[HSE06] MgInF5 in C2/c: calculated electronic band gap = 7.14 eV